DFT results

Formula & Symmetry & Theory & Result \\
\hline
HgC₂NH₂I₂ & P-1, No. 2 & r²SCAN+rVV10 & volume of the conventional unit cell (Z = 2) 341.6 Å³ \\
Pb₄Te₂SeS & Cm, No. 8 & PET-OMAD-S (machine-learned potential) & volume of the conventional unit cell 474.1 Å³; number of atoms in the cell 16 \\
GePtO₄ & Cmmm, No. 65 & MACE-MPA-0 (machine-learned potential) & volume of the conventional unit cell (12 atoms) 128.1 Å³; volume per atom 10.67 Å³ \\
Ta₅VC₆ & C2/m, No. 12 & r²SCAN & volume of the conventional unit cell (24 atoms) 260.6 Å³ \\
Ca₂MnZrO₆ & P2₁/c, No. 14 & r²SCAN+U & volume of the conventional unit cell (Z = 2) 232.0 Å³ \\
Mo₂Co₃Al & P4/mmm, No. 123 & PET-OMat-S (machine-learned potential) & volume of the conventional unit cell 74.81 Å³; number of atoms in the cell 6 \\
PtAu & Pm-3m, No. 221 & SevenNet-l3i5 (machine-learned potential) & volume of the conventional unit cell 33.72 Å³; number of atoms in the cell 2; volume per atom 16.86 Å³ \\
AgSeF₅ & Cc, No. 9 & r²SCAN & volume of the conventional unit cell (Z = 4) 403.2 Å³ \\
Ba2PbBi2 & Immm & r²SCAN & volume of the conventional unit cell (Z = 2) 393.5 Å³ \\
MoRu2Ni2 & I4mm & r²SCAN & volume of the conventional unit cell 127.4 Å³; number of formula units Z 2 \\
cubic indium mononitride & - & GGA-PBEsol & volume of the conventional unit cell 126.4 Å³; number of formula units Z 4; volume per atom 15.80 Å³ \\
VNiIrPt & Pmmm & MS-B86bl & volume of the conventional unit cell 52.42 Å³; number of atoms in the cell 4 \\
Al₄BP₅ & R3m, No. 160 & HSE & volume of the conventional unit cell (hexagonal axes) 563.1 Å³; number of atoms in the cell 30; volume per atom 18.77 Å³ \\
lutetium(III) phosphate & P4/nbm, No. 125 & GGA-PBEsol & volume of the conventional unit cell 124.0 Å³; number of formula units Z 2; volume per atom 10.33 Å³ \\
Cs₂RuF₆ & P-3m1, No. 164 & GGA-PBEsol & volume of the conventional unit cell (9 atoms) 165.8 Å³; volume per atom 18.42 Å³ \\
Ba₄TiTa₃O₁₂ & P4/mmm, No. 123 & r²SCAN & volume of the conventional unit cell 271.6 Å³; number of atoms in the cell 20; volume per atom 13.58 Å³ \\
TiRhBi & F-43m, No. 216 & PET-OMat-S (machine-learned potential) & volume of the conventional unit cell (12 atoms) 248.3 Å³; volume per atom 20.69 Å³ \\
BaPbTi₂O₆ & Amm2, No. 38 & GGA-PBE & volume of the conventional unit cell 262.3 Å³; number of formula units Z 2; volume per atom 13.12 Å³ \\
LiYCu₂As₂ & P-3m1, No. 164 & r²SCAN & volume of the conventional unit cell 98.34 Å³; number of formula units Z 1 \\
Pb₃SSe₂ & C2/m, No. 12 & r²SCAN & volume of the conventional unit cell 342.1 Å³; number of formula units Z 2 \\
ZrNb₃O₆ & R-3, No. 148 & r²SCAN & volume of the conventional unit cell (hexagonal axes) 843.6 Å³; number of atoms in the cell 60; volume per atom 14.06 Å³ \\
CsBr4Cl & P21/m & r²SCAN+rVV10 & volume of the conventional unit cell 430.1 Å³; number of formula units Z 2; volume per atom 35.84 Å³ \\
M-type hexaferrite PbFe₁₂O₁₉ & - & BLYP & volume of the conventional unit cell (64 atoms) 713.6 Å³ \\
BiAs₂Te₃ & P-3m1, No. 164 & SCAN+rVV10 & volume of the conventional unit cell 338.9 Å³; number of atoms in the cell 12 \\
HfNb2Mo3 & Cmmm & HSEsol & volume of the conventional unit cell (Z = 2) 199.6 Å³; volume per atom 16.63 Å³ \\
Ag₃Bi₂SbS₆ & P-3m1, No. 164 & SevenNet-0 (machine-learned potential) & volume of the conventional unit cell (12 atoms) 267.7 Å³ \\
ScCo₆Ge₆ & P6/mmm, No. 191 & LDA & volume of the conventional unit cell (Z = 1) 162.1 Å³ \\
Cd₅NiO₆ & P31m, No. 157 & SevenNet-l3i5 (machine-learned potential) & volume of the conventional unit cell (Z = 1) 195.8 Å³ \\
Al₂MnAg & P4/mmm, No. 123 & GGA-PBE & volume of the conventional unit cell (Z = 1) 59.37 Å³ \\
Ti₂WAl₃ & Cmmm, No. 65 & r²SCAN & volume of the conventional unit cell (Z = 2) 187.4 Å³ \\
Hg₃GaN & Pm-3m, No. 221 & r²SCAN & volume of the conventional unit cell (Z = 1) 108.5 Å³ \\
BaYS₂ & R-3m, No. 166 & r²SCAN & volume of the conventional unit cell (hexagonal axes, Z = 3) 311.2 Å³ \\